First-principles data

Sr$_6$Ag$_2$In (space group Immm) | r²SCAN | volume per atom: 38 Å³/atom